InPS4 (C2/m) was studied in r2SCAN+rVV10, where its mean Bader basin volume (In) equals 15.5 Å³, its mean Bader basin volume (P) equals 10.4 Å³ and its mean Bader basin volume (S) equals 27.7 Å³. Within r2SCAN, Rb2Cu2PuS4 (C2/m) is found to have a mean Bader basin volume (Rb) of 27.1 Å³, a mean Bader basin volume (Cu) of 13.2 Å³, a mean Bader basin volume (Pu) of 18.8 Å³ and a mean Bader basin volume (S) of 28.2 Å³. La2Pd3AgSb4 (P-4m2) was studied in r2SCAN, where its mean Bader basin volume (La) equals 24.0 Å³, its mean Bader basin volume (Pd) equals 21.5 Å³, its mean Bader basin volume (Ag) equals 20.3 Å³ and its mean Bader basin volume (Sb) equals 25.4 Å³. CuP10 (P-1) was studied in r2SCAN+rVV10, where its mean Bader basin volume (Cu) equals 14.5 Å³ and its mean Bader basin volume (P) equals 20.8 Å³. Co4Ni4Pt5 (I4/m) was studied in r2SCAN, where its mean Bader basin volume (Co) equals 10.1 Å³, its mean Bader basin volume (Ni) equals 10.8 Å³ and its mean Bader basin volume (Pt) equals 16.3 Å³. Ca2C2At (C2/c) was studied in r2SCAN, where its mean Bader basin volume (Ca) equals 14.5 Å³, its mean Bader basin volume (C) equals 18.8 Å³ and its mean Bader basin volume (At) equals 50.5 Å³. Ta2CoRhGe2 (Pm) was studied in r2SCAN, where its mean Bader basin volume (Ta) equals 14.6 Å³, its mean Bader basin volume (Co) equals 14.2 Å³, its mean Bader basin volume (Rh) equals 19.2 Å³ and its mean Bader basin volume (Ge) equals 17.5 Å³. Within r2SCAN+rVV10, HgGeF5 (P-1) is found to have a mean Bader basin volume (Hg) of 23.5 Å³, a mean Bader basin volume (Ge) of 5.5 Å³ and a mean Bader basin volume (F) of 14.2 Å³. Fr2Pb2S3 (I213) was studied in r2SCAN+rVV10, where its mean Bader basin volume (Fr) equals 45.1 Å³, its mean Bader basin volume (Pb) equals 37.7 Å³ and its mean Bader basin volume (S) equals 36.1 Å³. AcAlIO6 (P312) was studied in r2SCAN, where its mean Bader basin volume (Al) equals 3.2 Å³, its mean Bader basin volume (Ac) equals 22.7 Å³, its mean Bader basin volume (I) equals 11.0 Å³ and its mean Bader basin volume (O) equals 14.9 Å³. Ba3Fe3NbSi2O14 (P321) was studied in r2SCAN+U, where its mean Bader basin volume (Ba) equals 24.3 Å³, its mean Bader basin volume (Fe) equals 9.2 Å³, its mean Bader basin volume (Nb) equals 8.8 Å³, its mean Bader basin volume (Si) equals 2.9 Å³ and its mean Bader basin volume (O) equals 15.7 Å³. Mg3InSe4 (P-43m) was studied in r2SCAN+rVV10, where its mean Bader basin volume (Mg) equals 7.0 Å³, its mean Bader basin volume (In) equals 26.6 Å³ and its mean Bader basin volume (Se) equals 43.9 Å³. Mg4IrAu3 (P4/mmm) was studied in r2SCAN, where its mean Bader basin volume (Mg) equals 5.4 Å³, its mean Bader basin volume (Ir) equals 27.2 Å³ and its mean Bader basin volume (Au) equals 28.3 Å³. Cs3Na2ScF9 (P-3m1) was studied in r2SCAN, where its mean Bader basin volume (Cs) equals 31.7 Å³, its mean Bader basin volume (Na) equals 8.1 Å³, its mean Bader basin volume (Sc) equals 8.1 Å³ and its mean Bader basin volume (F) equals 15.8 Å³. ordered Sr0.5Ca0.5O (R-3m) was studied in r2SCAN, where its mean Bader basin volume (Sr) equals 16.4 Å³, its mean Bader basin volume (Ca) equals 12.1 Å³ and its mean Bader basin volume (O) equals 16.6 Å³. Within r2SCAN, Y2FeZn (P4/mmm) is found to have a mean Bader basin volume (Y) of 17.4 Å³, a mean Bader basin volume (Fe) of 26.4 Å³ and a mean Bader basin volume (Zn) of 26.8 Å³. Within r2SCAN, YHS (P-6m2) is found to have a mean Bader basin volume (Y) of 13.5 Å³, a mean Bader basin volume (H) of 7.3 Å³ and a mean Bader basin volume (S) of 24.7 Å³. SrCuP2 (Fmm2) was studied in r2SCAN, where its mean Bader basin volume (Sr) equals 18.4 Å³, its mean Bader basin volume (Cu) equals 12.4 Å³ and its mean Bader basin volume (P) equals 24.4 Å³. Within r2SCAN, Ti4CuC2 (Cmcm) is found to have a mean Bader basin volume (Ti) of 10.1 Å³, a mean Bader basin volume (Cu) of 20.5 Å³ and a mean Bader basin volume (C) of 13.7 Å³. Sr2SnBiP (P21/m) was studied in r2SCAN+rVV10, where its mean Bader basin volume (Sr) equals 21.9 Å³, its mean Bader basin volume (Sn) equals 37.6 Å³, its mean Bader basin volume (Bi) equals 48.8 Å³ and its mean Bader basin volume (P) equals 39.3 Å³. Sc3Zr3MnAs2 (P-62m) was studied in r2SCAN, where its mean Bader basin volume (Sc) equals 12.9 Å³, its mean Bader basin volume (Zr) equals 19.5 Å³, its mean Bader basin volume (Mn) equals 26.4 Å³ and its mean Bader basin volume (As) equals 29.9 Å³. Within r2SCAN, Cu3Ag2Au4 (C2/m) is found to have a mean Bader basin volume (Cu) of 11.7 Å³, a mean Bader basin volume (Ag) of 15.3 Å³ and a mean Bader basin volume (Au) of 18.5 Å³. La2CuZn4Ge3 (P-4m2) was studied in r2SCAN, where its mean Bader basin volume (La) equals 22.4 Å³, its mean Bader basin volume (Cu) equals 16.8 Å³, its mean Bader basin volume (Zn) equals 15.6 Å³ and its mean Bader basin volume (Ge) equals 22.3 Å³. Within r2SCAN, Pd3BiP (Pnma) is found to have a mean Bader basin volume (Pd) of 17.0 Å³, a mean Bader basin volume (Bi) of 23.0 Å³ and a mean Bader basin volume (P) of 13.7 Å³.